MnNi6In in P4/mmm was studied in r2SCAN, where its interband imaginary permittivity ε″ at 3 eV equals 12 and its interband imaginary permittivity ε″ at 5 eV equals 7.9.
RbRhAs in P4/nmm was studied in r2SCAN+rVV10, where its interband imaginary permittivity ε″ at 0.5 eV equals 8.5, its interband imaginary permittivity ε″ at 0.75 eV equals 16, its interband imaginary permittivity ε″ at 1 eV equals 16, its interband imaginary permittivity ε″ at 1.25 eV equals 9.5, its interband imaginary permittivity ε″ at 1.5 eV equals 5.5 and its interband imaginary permittivity ε″ at 2 eV equals 5.3.
Ca2MgZn3Ge4 in P-4m2 was studied in r2SCAN, where its interband imaginary permittivity ε″ at 0.5 eV equals 20, its interband imaginary permittivity ε″ at 0.75 eV equals 13, its interband imaginary permittivity ε″ at 1 eV equals 10, its interband imaginary permittivity ε″ at 1.25 eV equals 8.4, its interband imaginary permittivity ε″ at 1.5 eV equals 8.2 and its interband imaginary permittivity ε″ at 2 eV equals 18.
NiIr2Ga3 in P4/mmm was studied in r2SCAN, where its interband imaginary permittivity ε″ at 3 eV equals 12 and its interband imaginary permittivity ε″ at 5 eV equals 8.2.
Within r2SCAN, Mn4Co3Ni in P4/mmm is found to have an interband imaginary permittivity ε″ at 0.5 eV of 54, an interband imaginary permittivity ε″ at 0.75 eV of 37, an interband imaginary permittivity ε″ at 1 eV of 24, an interband imaginary permittivity ε″ at 1.25 eV of 19, an interband imaginary permittivity ε″ at 1.5 eV of 18 and an interband imaginary permittivity ε″ at 2 eV of 17.
Within r2SCAN, Y4IrAl12 in Im-3m is found to have an interband imaginary permittivity ε″ at 0.5 eV of 80, an interband imaginary permittivity ε″ at 0.75 eV of 48, an interband imaginary permittivity ε″ at 1 eV of 36, an interband imaginary permittivity ε″ at 1.25 eV of 38, an interband imaginary permittivity ε″ at 1.5 eV of 29 and an interband imaginary permittivity ε″ at 2 eV of 25.
Within r2SCAN, Au2GeBi in R-3m is found to have an interband imaginary permittivity ε″ at 3 eV of 8.1 and an interband imaginary permittivity ε″ at 5 eV of 3.5.
Within r2SCAN+rVV10, rock-salt TbSb is found to have an interband imaginary permittivity ε″ at 3 eV of 11 and an interband imaginary permittivity ε″ at 5 eV of 12.
Ba2PdZn3Ga4 in P-4m2 was studied in r2SCAN, where its interband imaginary permittivity ε″ at 0.5 eV equals 68, its interband imaginary permittivity ε″ at 0.75 eV equals 38, its interband imaginary permittivity ε″ at 1 eV equals 28, its interband imaginary permittivity ε″ at 1.25 eV equals 31, its interband imaginary permittivity ε″ at 1.5 eV equals 27 and its interband imaginary permittivity ε″ at 2 eV equals 15.
Within r2SCAN, SrSc2Pd9 in R-3m is found to have an interband imaginary permittivity ε″ at 0.5 eV of 58, an interband imaginary permittivity ε″ at 0.75 eV of 42, an interband imaginary permittivity ε″ at 1 eV of 43, an interband imaginary permittivity ε″ at 1.25 eV of 38, an interband imaginary permittivity ε″ at 1.5 eV of 34 and an interband imaginary permittivity ε″ at 2 eV of 19.
La2Cu15Ag2 in R-3m was studied in r2SCAN, where its interband imaginary permittivity ε″ at 0.5 eV equals 147, its interband imaginary permittivity ε″ at 0.75 eV equals 87, its interband imaginary permittivity ε″ at 1 eV equals 55, its interband imaginary permittivity ε″ at 1.25 eV equals 33, its interband imaginary permittivity ε″ at 1.5 eV equals 18 and its interband imaginary permittivity ε″ at 2 eV equals 11.
Within r2SCAN, Sc2MnAlC in P4/mmm is found to have an interband imaginary permittivity ε″ at 3 eV of 15 and an interband imaginary permittivity ε″ at 5 eV of 7.0.
Within r2SCAN+rVV10, BaCaBi in P4/nmm is found to have an interband imaginary permittivity ε″ at 3 eV of 12 and an interband imaginary permittivity ε″ at 5 eV of 5.9.
Within r2SCAN, Mg2CuIn2 in Ibam is found to have an interband imaginary permittivity ε″ at 0.5 eV of 195, an interband imaginary permittivity ε″ at 0.75 eV of 102, an interband imaginary permittivity ε″ at 1 eV of 63, an interband imaginary permittivity ε″ at 1.25 eV of 44, an interband imaginary permittivity ε″ at 1.5 eV of 33 and an interband imaginary permittivity ε″ at 2 eV of 16.
Within r2SCAN, Ta2Nb10RuAu3 in Pmmm is found to have an interband imaginary permittivity ε″ at 3 eV of 16 and an interband imaginary permittivity ε″ at 5 eV of 9.6.
YPtCuAl2 in I4mm was studied in r2SCAN, where its interband imaginary permittivity ε″ at 0.5 eV equals 89, its interband imaginary permittivity ε″ at 0.75 eV equals 53, its interband imaginary permittivity ε″ at 1 eV equals 36, its interband imaginary permittivity ε″ at 1.25 eV equals 29, its interband imaginary permittivity ε″ at 1.5 eV equals 19 and its interband imaginary permittivity ε″ at 2 eV equals 11.
LuNiSi3 in Cmmm was studied in r2SCAN, where its interband imaginary permittivity ε″ at 0.5 eV equals 34, its interband imaginary permittivity ε″ at 0.75 eV equals 24, its interband imaginary permittivity ε″ at 1 eV equals 16, its interband imaginary permittivity ε″ at 1.25 eV equals 19, its interband imaginary permittivity ε″ at 1.5 eV equals 18 and its interband imaginary permittivity ε″ at 2 eV equals 20.
Within r2SCAN, SrMg5Si3 in Cmcm is found to have an interband imaginary permittivity ε″ at 0.5 eV of 0.25, an interband imaginary permittivity ε″ at 0.75 eV of 0.80, an interband imaginary permittivity ε″ at 1 eV of 1.6, an interband imaginary permittivity ε″ at 1.25 eV of 5.0, an interband imaginary permittivity ε″ at 1.5 eV of 9.7 and an interband imaginary permittivity ε″ at 2 eV of 23.
Within r2SCAN, La2Zn2Ga in C2/m is found to have an interband imaginary permittivity ε″ at 0.5 eV of 69, an interband imaginary permittivity ε″ at 0.75 eV of 55, an interband imaginary permittivity ε″ at 1 eV of 36, an interband imaginary permittivity ε″ at 1.25 eV of 29, an interband imaginary permittivity ε″ at 1.5 eV of 26 and an interband imaginary permittivity ε″ at 2 eV of 23.
Ta10Ge6B in P-31m was studied in r2SCAN, where its interband imaginary permittivity ε″ at 0.5 eV equals 70, its interband imaginary permittivity ε″ at 0.75 eV equals 53, its interband imaginary permittivity ε″ at 1 eV equals 38, its interband imaginary permittivity ε″ at 1.25 eV equals 33, its interband imaginary permittivity ε″ at 1.5 eV equals 27 and its interband imaginary permittivity ε″ at 2 eV equals 25.
SiBiP in Cc was studied in r2SCAN+rVV10, where its interband imaginary permittivity ε″ at 3 eV equals 14 and its interband imaginary permittivity ε″ at 5 eV equals 14.
MgZn2Ga3 in R-3m was studied in r2SCAN, where its interband imaginary permittivity ε″ at 3 eV equals 9.5 and its interband imaginary permittivity ε″ at 5 eV equals 2.4.
NiRhAu2 in P4mm was studied in r2SCAN, where its interband imaginary permittivity ε″ at 0.5 eV equals 98, its interband imaginary permittivity ε″ at 0.75 eV equals 60, its interband imaginary permittivity ε″ at 1 eV equals 58, its interband imaginary permittivity ε″ at 1.25 eV equals 38, its interband imaginary permittivity ε″ at 1.5 eV equals 34 and its interband imaginary permittivity ε″ at 2 eV equals 22.
YNi2B in P6_222 was studied in r2SCAN, where its interband imaginary permittivity ε″ at 0.5 eV equals 71, its interband imaginary permittivity ε″ at 0.75 eV equals 41, its interband imaginary permittivity ε″ at 1 eV equals 32, its interband imaginary permittivity ε″ at 1.25 eV equals 32, its interband imaginary permittivity ε″ at 1.5 eV equals 28 and its interband imaginary permittivity ε″ at 2 eV equals 21.